Simulation summary

According to DFT (r2SCAN), Cu2ZnGeTe2S2 (space group Fmm2) (at 300 K) has a cubic anharmonicity of the forces at classical thermal amplitudes as a percentage of the harmonic term of 21, a percentage contribution of four-phonon processes to the scattering of heat-carrying phonons of 13 and a wave-like tunneling share of κL in percent of 2.
According to r²SCAN+rVV10, vacancy-ordered double perovskite Cs2SnCl6 (space group Fm-3m, cubic) (at 300 K) has a cubic anharmonicity of the forces at classical thermal amplitudes as a percentage of the harmonic term of 23, a percentage contribution of four-phonon processes to the scattering of heat-carrying phonons of 15 and a wave-like tunneling share of κL in percent of 13.
According to DFT (r2SCAN), Pr3UO6Cl3 (space group P63/m, hexagonal) (at 300 K) has a cubic anharmonicity of the forces at classical thermal amplitudes as a percentage of the harmonic term of 14, a percentage contribution of four-phonon processes to the scattering of heat-carrying phonons of 7 and a wave-like tunneling share of κL in percent of 20.
At the r²SCAN+rVV10 level, KScTeSe (space group R3m) (at 300 K) shows a cubic anharmonicity of the forces at classical thermal amplitudes as a percentage of the harmonic term of 21, a percentage contribution of four-phonon processes to the scattering of heat-carrying phonons of 8 and a wave-like tunneling share of κL in percent of 3.
At the DFT (r2SCAN) level, Y2CS (space group R-3m, rhombohedral) (at 600 K) shows a cubic anharmonicity of the forces at classical thermal amplitudes as a percentage of the harmonic term of 18, a percentage contribution of four-phonon processes to the scattering of heat-carrying phonons of 10 and a wave-like tunneling share of κL in percent of 3.
At the DFT (r2SCAN) level, scheelite-type KIO4 (at 300 K) shows a cubic anharmonicity of the forces at classical thermal amplitudes as a percentage of the harmonic term of 17, a percentage contribution of four-phonon processes to the scattering of heat-carrying phonons of 11 and a wave-like tunneling share of κL in percent of 18.
According to r²SCAN+U, InMoO4 (space group Cmmm) (at 300 K) has a cubic anharmonicity of the forces at classical thermal amplitudes as a percentage of the harmonic term of 14, a percentage contribution of four-phonon processes to the scattering of heat-carrying phonons of 10 and a wave-like tunneling share of κL in percent of 2.
According to DFT (r2SCAN), ordered In0.5Al0.5P (space group P-4m2, tetragonal) (at 600 K) has a cubic anharmonicity of the forces at classical thermal amplitudes as a percentage of the harmonic term of 22, a percentage contribution of four-phonon processes to the scattering of heat-carrying phonons of 14 and a wave-like tunneling share of κL in percent of 1.
At the r²SCAN+rVV10 level, Ba3Sb2 (space group P-3m1, trigonal) (at 600 K) shows a cubic anharmonicity of the forces at classical thermal amplitudes as a percentage of the harmonic term of 28, a percentage contribution of four-phonon processes to the scattering of heat-carrying phonons of 20 and a wave-like tunneling share of κL in percent of 18.
At the DFT (r2SCAN) level, YInTeO6 (space group P-31c, trigonal) (at 600 K) shows a cubic anharmonicity of the forces at classical thermal amplitudes as a percentage of the harmonic term of 19, a percentage contribution of four-phonon processes to the scattering of heat-carrying phonons of 6 and a wave-like tunneling share of κL in percent of 9.
According to DFT (r2SCAN), Sc4In2O9 (space group P-3c1) (at 600 K) has a cubic anharmonicity of the forces at classical thermal amplitudes as a percentage of the harmonic term of 22, a percentage contribution of four-phonon processes to the scattering of heat-carrying phonons of 7 and a wave-like tunneling share of κL in percent of 17.
According to DFT (r2SCAN), α-Sm2S3 (at 600 K) has a cubic anharmonicity of the forces at classical thermal amplitudes as a percentage of the harmonic term of 22, a percentage contribution of four-phonon processes to the scattering of heat-carrying phonons of 10 and a wave-like tunneling share of κL in percent of 19.
According to DFT (r2SCAN), LiAlSe2 (space group Pna21, orthorhombic) (at 300 K) has a cubic anharmonicity of the forces at classical thermal amplitudes as a percentage of the harmonic term of 20, a percentage contribution of four-phonon processes to the scattering of heat-carrying phonons of 12 and a wave-like tunneling share of κL in percent of 1.
At the DFT (r2SCAN) level, Li2Nb2SeS3 (space group P3m1, trigonal) (at 300 K) shows a cubic anharmonicity of the forces at classical thermal amplitudes as a percentage of the harmonic term of 14, a percentage contribution of four-phonon processes to the scattering of heat-carrying phonons of 6 and a wave-like tunneling share of κL in percent of 2.
According to r²SCAN+U, VO2 (space group Pnma, orthorhombic) (at 300 K) has a cubic anharmonicity of the forces at classical thermal amplitudes as a percentage of the harmonic term of 15, a percentage contribution of four-phonon processes to the scattering of heat-carrying phonons of 13 and a wave-like tunneling share of κL in percent of 3.
At the DFT (r2SCAN) level, half-Heusler TaRuSb (at 600 K) shows a cubic anharmonicity of the forces at classical thermal amplitudes as a percentage of the harmonic term of 16, a percentage contribution of four-phonon processes to the scattering of heat-carrying phonons of 5 and a wave-like tunneling share of κL in percent of 1.
According to DFT (r2SCAN), ordered Ge0.5Si0.5O2 (space group P3121, trigonal) (at 600 K) has a cubic anharmonicity of the forces at classical thermal amplitudes as a percentage of the harmonic term of 20, a percentage contribution of four-phonon processes to the scattering of heat-carrying phonons of 36 and a wave-like tunneling share of κL in percent of 23.
At the r²SCAN+rVV10 level, BeGeSb2 (space group I-42d, tetragonal) (at 300 K) shows a cubic anharmonicity of the forces at classical thermal amplitudes as a percentage of the harmonic term of 16, a percentage contribution of four-phonon processes to the scattering of heat-carrying phonons of 10 and a wave-like tunneling share of κL in percent of 0.00.
According to DFT (r2SCAN), MnV3S8 (space group P63mc, hexagonal) (at 300 K) has a cubic anharmonicity of the forces at classical thermal amplitudes as a percentage of the harmonic term of 18, a percentage contribution of four-phonon processes to the scattering of heat-carrying phonons of 5 and a wave-like tunneling share of κL in percent of 6.
At the DFT (r2SCAN) level, CuWO4 (space group P-1) (at 300 K) shows a cubic anharmonicity of the forces at classical thermal amplitudes as a percentage of the harmonic term of 15, a percentage contribution of four-phonon processes to the scattering of heat-carrying phonons of 10 and a wave-like tunneling share of κL in percent of 4.
At the DFT (r2SCAN) level, Mg2NbN3 (space group C2/c, monoclinic) (at 300 K) shows a cubic anharmonicity of the forces at classical thermal amplitudes as a percentage of the harmonic term of 13, a percentage contribution of four-phonon processes to the scattering of heat-carrying phonons of 4 and a wave-like tunneling share of κL in percent of 2.
According to DFT (r2SCAN), MgTi4(PO4)6 (space group R-3) (at 300 K) has a cubic anharmonicity of the forces at classical thermal amplitudes as a percentage of the harmonic term of 13, a percentage contribution of four-phonon processes to the scattering of heat-carrying phonons of 16 and a wave-like tunneling share of κL in percent of 23.
At the DFT (r2SCAN) level, CoSF (space group P2/m) (at 600 K) shows a cubic anharmonicity of the forces at classical thermal amplitudes as a percentage of the harmonic term of 26, a percentage contribution of four-phonon processes to the scattering of heat-carrying phonons of 13 and a wave-like tunneling share of κL in percent of 7.
According to DFT (r2SCAN), Lu2Si2O7 (space group P21/c) (at 300 K) has a cubic anharmonicity of the forces at classical thermal amplitudes as a percentage of the harmonic term of 13, a percentage contribution of four-phonon processes to the scattering of heat-carrying phonons of 8 and a wave-like tunneling share of κL in percent of 4.